First-principles data

Crystal, Symmetry, System, Theory, Result
orthorhombic FeTe2 (100) surface, -, "terminated by half a plane of Fe, with Te beneath", DFT (r2SCAN), surface energy 1.18 J m-2
MgK6S4, "P6_3mc, #186", -, r²SCAN+rVV10, distance to the convex hull 0.0 meV atom⁻¹; cohesive energy 3.20 eV/atom; density 2.01 g/cm^3
RhAlO3, "R3m, #160", -, hybrid DFT (HSE06), calculated VBM–CBM gap 3.86 eV
Mn6(PO4)4·H2O, "Cc, #9", -, hybrid DFT (HSE06), calculated direct band gap 4.77 eV
Tl2Mo4O13, P31c, -, r²SCAN+U, formation energy -1.79 eV/atom
Ta2AgKSi4O14, "Pc, #7", -, hybrid DFT (HSE06), calculated VBM–CBM gap 5.47 eV
PrDyYb2S6, P21/m, -, r²SCAN+rVV10, density 6.07 g/cm^3
Co8NbHf2Sc, "R3m, #160", -, DFT (r2SCAN), magnetization M 0.71 μB/atom
RuW, "Pmma, #51", -, PBEsol+DMFT, largest screened d-shell local moment in the paramagnetic phase 0.074 μB; instantaneous d-shell moment (maximum over sites) 1.523 μB; quasiparticle mass renormalization 1.072
monoclinic ZrO2, -, La–Si defect pair (La_Zr–Si_Zr), PBE0, transition level ε(0/-1) measured from the VBM 1.53 eV
SnLa2, "Pnma, #62", -, DFT (r2SCAN), total DOS at the Fermi energy calculated with SOC 0.74 per eV per atom
SbN9, "R-3, #148", under 1 GPa pressure, G0W0+BSE, binding energy of the lowest zero-momentum exciton 1.173 eV; 589 nm reflectivity 10.90 %; refractive index at a wavelength of 589 nm 1.986